First-principles data

At the HSE06+SOC level, p-type conduction in BaGe7P12 (R-3, #148) shows a Seebeck coefficient at 300 K (doping 1e+18 per cm³) of 510 μV/K, a Seebeck coefficient at 300 K (doping 1e+19 per cm³) of 315 μV/K, a Seebeck coefficient at 300 K (doping 1e+20 per cm³) of 146 μV/K and a Seebeck coefficient at 300 K (doping 1e+21 per cm³) of 64 μV/K.
According to r2SCAN+SOC, p-type conduction in Ba2SrHf2O7 (barium strontium hafnium oxide) (I4/mmm, #139) has a Seebeck coefficient at 300 K (doping 1e+18 per cm³) of 775 μV/K, a Seebeck coefficient at 300 K (doping 1e+19 per cm³) of 576 μV/K, a Seebeck coefficient at 300 K (doping 1e+20 per cm³) of 379 μV/K and a Seebeck coefficient at 300 K (doping 1e+21 per cm³) of 189 μV/K.
At the r2SCAN+SOC level, p-type conduction in Ba4TeSe3 (Pmmm, #47) shows a Seebeck coefficient at 300 K (doping 1e+18 per cm³) of 493 μV/K, a Seebeck coefficient at 300 K (doping 1e+19 per cm³) of 304 μV/K, a Seebeck coefficient at 300 K (doping 1e+20 per cm³) of 154 μV/K and a Seebeck coefficient at 300 K (doping 1e+21 per cm³) of 57 μV/K.
At the HSE06+SOC level, p-type conduction in InAl2Sb3 (indium aluminum antimonide) (Cc, #9) shows a Seebeck coefficient at 300 K (doping 1e+18 per cm³) of 441 μV/K, a Seebeck coefficient at 300 K (doping 1e+19 per cm³) of 246 μV/K, a Seebeck coefficient at 300 K (doping 1e+20 per cm³) of 75 μV/K and a Seebeck coefficient at 300 K (doping 1e+21 per cm³) of 28 μV/K.
According to HSE06+SOC, electron transport in chalcopyrite AgGaSe2 has a Seebeck coefficient at 300 K (doping 1e+18 per cm³) of -228 μV/K, a Seebeck coefficient at 300 K (doping 1e+19 per cm³) of -78 μV/K and a Seebeck coefficient at 300 K (doping 1e+20 per cm³) of -22 μV/K.
According to r2SCAN+SOC, electron transport in Ca2NCl (R-3m, #166) has a Seebeck coefficient at 300 K (doping 1e+18 per cm³) of -538 μV/K, a Seebeck coefficient at 300 K (doping 1e+19 per cm³) of -342 μV/K, a Seebeck coefficient at 300 K (doping 1e+20 per cm³) of -158 μV/K and a Seebeck coefficient at 300 K (doping 1e+21 per cm³) of -43 μV/K.
At the r2SCAN+SOC level, electron transport in SrB12H12 (P31c, #159) shows a Seebeck coefficient at 300 K (doping 1e+18 per cm³) of -537 μV/K, a Seebeck coefficient at 300 K (doping 1e+19 per cm³) of -346 μV/K, a Seebeck coefficient at 300 K (doping 1e+20 per cm³) of -199 μV/K and a Seebeck coefficient at 300 K (doping 1e+21 per cm³) of -118 μV/K.
According to r2SCAN+SOC, electrons in Ba3Ag2Zn2P4 (P-3m1) (remark: The undoped crystal's own electrons and holes change the coefficient by 10 μV/K or more up to 10²⁰ per cm³ at 300 K, up to 10²⁰ at 600 K and up to 10²⁰ at 900 K, and the second set's often at heavier doping and lower temperature too. Those values, of which some even have their sign reversed, hang on the overlap, and on giving electrons and holes the same relaxation time. r2SCAN can close a real gap) has a Seebeck coefficient at 300 K (doping 1e+21 per cm³) of -38 μV/K.
According to r2SCAN+SOC, p-type conduction in LaSe2 (lanthanum selenide) (P2_1/c, #14) (remark: The undoped crystal's own electrons and holes change the coefficient by 10 μV/K or more up to 10¹⁸ per cm³ at 600 K and up to 10¹⁹ at 900 K, and the second set's often at heavier doping and lower temperature too. Those values hang on the gap, and on giving electrons and holes the same relaxation time. r2SCAN usually makes a gap too narrow. HSE06 gives these bands a gap of 0.66 eV) has a Seebeck coefficient at 300 K (doping 1e+18 per cm³) of 562 μV/K, a Seebeck coefficient at 300 K (doping 1e+19 per cm³) of 364 μV/K, a Seebeck coefficient at 300 K (doping 1e+20 per cm³) of 170 μV/K and a Seebeck coefficient at 300 K (doping 1e+21 per cm³) of 23 μV/K.
According to HSE06+SOC, electron transport in Mg2Ga2S5 (magnesium gallium sulfide) (P-3m1, #164) has a Seebeck coefficient at 300 K (doping 1e+18 per cm³) of -318 μV/K, a Seebeck coefficient at 300 K (doping 1e+19 per cm³) of -141 μV/K and a Seebeck coefficient at 300 K (doping 1e+20 per cm³) of -38 μV/K.
At the r2SCAN+SOC level, electron transport in Ag2CdZn3Ga2S8 (P1, #1) shows a Seebeck coefficient at 300 K (doping 1e+18 per cm³) of -282 μV/K, a Seebeck coefficient at 300 K (doping 1e+19 per cm³) of -112 μV/K and a Seebeck coefficient at 300 K (doping 1e+20 per cm³) of -30 μV/K.
At the HSE06+SOC level, holes in HfP2S6 (Fdd2) shows a Seebeck coefficient at 300 K (doping 1e+18 per cm³) of 675 μV/K, a Seebeck coefficient at 300 K (doping 1e+19 per cm³) of 477 μV/K, a Seebeck coefficient at 300 K (doping 1e+20 per cm³) of 280 μV/K and a Seebeck coefficient at 300 K (doping 1e+21 per cm³) of 90 μV/K.
At the HSE06 level, electrons in PrAgSn (P63mc) shows a Seebeck coefficient at 300 K (doping 1e+18 per cm³) of -17 μV/K, a Seebeck coefficient at 300 K (doping 1e+19 per cm³) of -17 μV/K, a Seebeck coefficient at 300 K (doping 1e+20 per cm³) of -18 μV/K and a Seebeck coefficient at 300 K (doping 1e+21 per cm³) of -19 μV/K.
At the HSE06+SOC level, p-type conduction in BaCa4Se5 (barium calcium selenide) (C2/m, #12) shows a Seebeck coefficient at 300 K (doping 1e+18 per cm³) of 489 μV/K, a Seebeck coefficient at 300 K (doping 1e+19 per cm³) of 294 μV/K, a Seebeck coefficient at 300 K (doping 1e+20 per cm³) of 120 μV/K and a Seebeck coefficient at 300 K (doping 1e+21 per cm³) of 32 μV/K.
At the HSE06+SOC level, electrons in BaCaZnTe3 (Cmcm) shows a Seebeck coefficient at 300 K (doping 1e+18 per cm³) of -384 μV/K, a Seebeck coefficient at 300 K (doping 1e+19 per cm³) of -196 μV/K and a Seebeck coefficient at 300 K (doping 1e+20 per cm³) of -61 μV/K.
At the r2SCAN+SOC level, electron transport in As5Te7I (Cm, #8) (remark: The undoped crystal's own electrons and holes change the coefficient by 10 μV/K or more up to 10¹⁹ per cm³ at 600 K and up to 10²⁰ at 900 K, and the second set's often at heavier doping and lower temperature too. Those values hang on the gap, and on giving electrons and holes the same relaxation time. r2SCAN usually makes a gap too narrow. HSE06 gives these bands a gap of 0.57 eV) shows a Seebeck coefficient at 300 K (doping 1e+18 per cm³) of -468 μV/K, a Seebeck coefficient at 300 K (doping 1e+19 per cm³) of -274 μV/K, a Seebeck coefficient at 300 K (doping 1e+20 per cm³) of -104 μV/K and a Seebeck coefficient at 300 K (doping 1e+21 per cm³) of -30 μV/K.
According to HSE06+SOC, electron transport in CrO2F2 (P2_1/c, #14) (remark: The electrons are so heavy that they may hop rather than move in bands, which the calculation assumes) has a Seebeck coefficient at 300 K (doping 1e+18 per cm³) of -782 μV/K, a Seebeck coefficient at 300 K (doping 1e+19 per cm³) of -584 μV/K, a Seebeck coefficient at 300 K (doping 1e+20 per cm³) of -386 μV/K and a Seebeck coefficient at 300 K (doping 1e+21 per cm³) of -188 μV/K.
According to HSE06+SOC, electron transport in Te2Se (P6_3mc, #186) has a Seebeck coefficient at 300 K (doping 1e+18 per cm³) of -285 μV/K, a Seebeck coefficient at 300 K (doping 1e+19 per cm³) of -117 μV/K and a Seebeck coefficient at 300 K (doping 1e+20 per cm³) of -73 μV/K.
According to HSE06+SOC, p-type conduction in Bi2SeS2 (R-3m, #166) has a Seebeck coefficient at 300 K (doping 1e+18 per cm³) of 572 μV/K, a Seebeck coefficient at 300 K (doping 1e+19 per cm³) of 383 μV/K, a Seebeck coefficient at 300 K (doping 1e+20 per cm³) of 222 μV/K and a Seebeck coefficient at 300 K (doping 1e+21 per cm³) of 75 μV/K.
According to r2SCAN+SOC, electrons in Bi2Se2S (Immm) (remark: The undoped crystal's own electrons and holes change the coefficient by 10 μV/K or more up to 10¹⁸ per cm³ at 300 K, up to 10¹⁹ at 600 K and up to 10²⁰ at 900 K, and the second set's often at heavier doping and lower temperature too. Those values hang on the gap, and on giving electrons and holes the same relaxation time. r2SCAN usually makes a gap too narrow. HSE06 gives these bands a gap of 0.10 eV) has a Seebeck coefficient at 300 K (doping 1e+18 per cm³) of -91 μV/K, a Seebeck coefficient at 300 K (doping 1e+19 per cm³) of -119 μV/K and a Seebeck coefficient at 300 K (doping 1e+20 per cm³) of -72 μV/K.
At the r2SCAN+SOC level, electron transport in Zn5TeSe4 (I-4m2, #119) shows a Seebeck coefficient at 300 K (doping 1e+18 per cm³) of -230 μV/K, a Seebeck coefficient at 300 K (doping 1e+19 per cm³) of -80 μV/K and a Seebeck coefficient at 300 K (doping 1e+20 per cm³) of -23 μV/K.
According to HSE06+SOC, electrons in wolframite-type ScTaO4 (P2/c) has a Seebeck coefficient at 300 K (doping 1e+18 per cm³) of -732 μV/K, a Seebeck coefficient at 300 K (doping 1e+19 per cm³) of -534 μV/K, a Seebeck coefficient at 300 K (doping 1e+20 per cm³) of -339 μV/K and a Seebeck coefficient at 300 K (doping 1e+21 per cm³) of -166 μV/K.
At the r2SCAN+SOC level, electrons in CuBSeS (Cc) shows a Seebeck coefficient at 300 K (doping 1e+18 per cm³) of -393 μV/K, a Seebeck coefficient at 300 K (doping 1e+19 per cm³) of -203 μV/K, a Seebeck coefficient at 300 K (doping 1e+20 per cm³) of -65 μV/K and a Seebeck coefficient at 300 K (doping 1e+21 per cm³) of -40 μV/K.
According to r2SCAN+SOC, electron transport in Ba2HfSe4 (barium hafnium selenide) (I4/mmm, #139) (remark: The undoped crystal's own electrons and holes change the coefficient by 10 μV/K or more up to 10¹⁸ per cm³ at 900 K, and the second set's often at heavier doping and lower temperature too. Those values hang on the gap, and on giving electrons and holes the same relaxation time. r2SCAN usually makes a gap too narrow. HSE06 gives these bands a gap of 1.12 eV) has a Seebeck coefficient at 300 K (doping 1e+18 per cm³) of -430 μV/K, a Seebeck coefficient at 300 K (doping 1e+19 per cm³) of -233 μV/K and a Seebeck coefficient at 300 K (doping 1e+20 per cm³) of -58 μV/K.